DFT results

With HSE06 hybrid DFT, we obtain for NaCuHgHfO4 [Pbcm] a unit-cell volume of 484.5 Å³ and a number of formula units Z of 4.
Calculations on La2CuPtAu2Ge4 [C222] with DFT (PBEsol) yield a unit cell volume (20 atoms) of 387.2 Å³.
With rev-vdW-DF2, we obtain for BiSbS4 [Cm] a unit cell volume of 567.0 Å³ and a number of atoms in the cell of 24.
With SevenNet-l3i5 (machine-learned potential), we obtain for LaTiO2Se [P4/mmm] a cell volume (Z = 1) of 81.49 Å³.
With r2SCAN meta-GGA, we obtain for Zr4Mo3Re3Tc2 [P-6m2] a cell volume V (Z = 1) of 211.6 Å³ and a volume per atom of 17.63 Å³.
Calculations on Cu2In2Sb [P-3m1] with r²SCAN+rVV10 yield a unit cell volume (5 atoms) of 102.0 Å³.
Calculations on La4BiS7 [P-4m2] with PET-OMat-S (machine-learned potential) yield a volume of the unit cell of 289.7 Å³ and a number of atoms in the cell of 12.
Calculations on ordered GaAs0.5Sb0.5 [P3m1] with r2SCAN meta-GGA yield a cell volume V of 103.2 Å³ and a number of atoms in the cell of 4.